Simulation summary

r²SCAN gives YMgRh (Pnma) a maximum phonon energy of 36 meV.

r²SCAN predicts that BiSc3Te2 (I4/mmm) has a maximum phonon energy of 26 meV.

r²SCAN gives MgZn2-type ThTc2 a maximum phonon energy of 32 meV.

PBEsol + SOC gives CaYPt2 (P4/mmm) a maximum phonon energy of 29 meV.

r²SCAN gives YHf2N3 (P-3m1) a maximum phonon energy of 66 meV.

PBEsol on HSE06 bands + SOC gives electrons in wurtzite CdTe a maximum phonon energy of 21 meV.